Compound & Symmetry & System & Theory & Result \\
\hline
AgTa$_{2}$ & Fmmm & - & PET-OMAD-S (machine-learned potential) & bulk modulus 166 GPa \\
OsP$_{2}$ (001)/CuGaS$_{2}$ (101) & - & - & r2SCAN+rVV10 with HSE06 band edges & VBO (OsP$_{2}$ − CuGaS$_{2}$) 0.503 eV; CBO (OsP$_{2}$ − CuGaS$_{2}$) -0.304 eV \\
Pt$_{2}$TiS$_{2}$Se$_{4}$ & P3m1 & - & rev-vdW-DF2 & average DOS within approximately ±0.2 eV of the Fermi level 0.261 states/eV per atom \\
HfCa$_{2}$O$_{4}$ & Pbam & at 600 K & DFT (r2SCAN) & lattice thermal conductivity κ$_{L}$ in the a direction 3.4 W/m·K; κ$_{L}$ along b 3.1 W/m·K; lattice thermal conductivity κ$_{l}$ in the c direction 7.0 W/m·K \\
ordered Mg$_{0.5}$Zn$_{0.5}$Te & Pmn2$_{1}$ & - & r2SCAN+rVV10 and r2SCAN & elastic constant C$_{44}$ 15.1 GPa; elastic constant C$_{55}$ 14.6 GPa; elastic constant C$_{66}$ 15.7 GPa \\
α-Sn2P2O7 & P21/c & - & DFT (r2SCAN) & energy offset between the first and second valence bands 0.07 eV \\
Sr$_{2}$As$_{2}$O$_{7}$ & C2/m & - & r2SCAN shifted to the HSE06 gap & long-wavelength refractive index 1.66; optical permittivity ε$_{opt}$ 2.75; index of refraction at 589 nm 1.68; optical birefringence (λ → ∞) 0.019; Δn(589 nm) 0.019; ν$_{d}$ 53 \\
ordered Cs$_{0.5}$Rb$_{0.5}$Al$_{3}$GeSb$_{2}$ & C2/c & - & Boltzmann equation in r2SCAN & relative coherence contribution to the lattice thermal conductivity at 300 K (BTE, r2SCAN) 19.49 %; mean phonon Γ/ω at 300 K (r2SCAN BTE) 1.37 % \\